First-principles data

We ran r2SCAN+D3(BJ) on Sn2HfS2Se4 (space group P3m1) and found that its conventional cell volume is 224.3 Å³ and its number of atoms in the cell is 9.
When Zr3Mg (space group R-3m, no. 166) is calculated with PET-MAD-S 1.6 (machine-learned potential), the cell volume (hexagonal axes) is 279.0 Å³ and the number of atoms in the cell is 12.
We ran r2SCAN on Cr4LiN5 (space group I4/m, no. 87) and found that its conventional cell volume (20 atoms) is 171.0 Å³.
We ran r2SCAN+D4 on CdLuNO (space group Pmma) and found that its unit cell volume (Z = 2) is 120.8 Å³.
When NiGdSi3 (space group Cmmm, no. 65) is calculated with PBE, the volume of the unit cell (20 atoms) is 333.0 Å³.
When CuKAsO4 (space group Cc, no. 9) is calculated with r2SCAN, the volume of the unit cell is 408.0 Å³ and the number of atoms in the cell is 28.
When TiNbSi4C6 (space group Pmm2) is calculated with HISS, the volume of the conventional unit cell is 134.4 Å³ and the number of formula units Z is 1.
When Na3VO4 (space group Pmn21) is calculated with r2SCANh, the volume of the unit cell (16 atoms) is 233.6 Å³.
When Ru5NbSi4 (space group P4/mmm, no. 123) is calculated with PET-MAD-S 1.6 (machine-learned potential), the unit cell volume (10 atoms) is 130.4 Å³.
We ran r2SCAN on CsRb2Au3As2 (space group R-3m) and found that its unit cell volume (hexagonal axes) is 748.1 Å³ and its number of atoms in the cell is 24.
When C5H3At2N (space group Fmm2, no. 42) is calculated with rVV10, the unit-cell volume (Z = 4) is 722.6 Å³ and the volume per atom is 16.42 Å³.
When SnCd4Te5 (space group R-3m, no. 166) is calculated with HSE06, the volume of the conventional unit cell (hexagonal axes) is 860.7 Å³ and the number of formula units Z is 3.
We ran PBE on CuRh (space group Cmmm, no. 65) and found that its cell volume V (Z = 2) is 54.02 Å³.
We ran PBE+D4 on ordered Zn0.5Cd0.5O (space group P4/mmm, no. 123) and found that its volume of the unit cell (4 atoms) is 47.46 Å³.
We ran PET-OMat-S (machine-learned potential) on B6NAs5 (space group Pmm2, no. 25) and found that its volume of the unit cell (Z = 1) is 150.5 Å³.
We ran LDA on InAu6 (space group P4/mmm, no. 123) and found that its conventional cell volume (Z = 1) is 130.1 Å³.
We ran r2SCAN+rVV10 on TaS (space group P2_1/m, no. 11) and found that its conventional cell volume (4 atoms) is 62.00 Å³ and its volume per atom is 15.50 Å³.
We ran r2SCAN on Pd2CaAsP3 (space group Imm2, no. 44) and found that its unit-cell volume is 277.6 Å³ and its number of formula units Z is 2.
We ran r2SCAN on W2InLiO8 (space group C2/c, no. 15) and found that its unit cell volume (48 atoms) is 553.9 Å³.
We ran r2SCAN+U on NiSrO2 (space group Cmcm, no. 63) and found that its cell volume V is 221.1 Å³ and its number of atoms in the cell is 16.
When Co2ZrSi2 (space group I4/mmm) is calculated with PBEsol, the cell volume is 132.2 Å³ and the number of atoms in the cell is 10.
When Pt (space group Fm-3m) is calculated with PBEsol, the volume of the unit cell (4 atoms) is 59.90 Å³.
When HfSi2O6 (space group C222) is calculated with PBEsol, the conventional cell volume (Z = 2) is 305.1 Å³ and the volume per atom is 16.95 Å³.
We ran PET-OMAD-S (machine-learned potential) on W2VGe3Si3 (space group Cm, no. 8) and found that its volume of the unit cell is 250.0 Å³, its number of atoms in the cell is 18 and its volume per atom is 13.89 Å³.
When AgCu5Al6 (space group Pmmm) is calculated with r2SCAN, the volume of the unit cell is 163.9 Å³ and the number of atoms in the cell is 12.
We ran HSE06 on MgSn2ZnTe4 (space group Pmm2) and found that its unit cell volume (8 atoms) is 285.3 Å³ and its volume per atom is 35.66 Å³.
When ZrWO5 (space group I4mm) is calculated with PBE, the cell volume (14 atoms) is 278.8 Å³.
When cubic SrTiO3 (space group Pm-3m) is calculated with r2SCAN+U, the unit cell volume is 59.80 Å³ and the number of formula units Z is 1.
We ran PBEsol on ZnBeS2 (space group P-4m2, no. 115) and found that its unit cell volume is 66.43 Å³, its number of atoms in the cell is 4 and its volume per atom is 16.61 Å³.
When Al4N3P (space group Pm, no. 6) is calculated with PBEsol, the cell volume is 99.91 Å³ and the number of formula units Z is 1.
When BiMn2VO7 (space group Cm) is calculated with MACE-MPA-0 (machine-learned potential), the unit cell volume is 283.2 Å³, the number of atoms in the cell is 22 and the volume per atom is 12.87 Å³.
We ran r2SCAN on ThB6 (space group Pm-3m) and found that its unit cell volume (7 atoms) is 69.37 Å³ and its volume per atom is 9.910 Å³.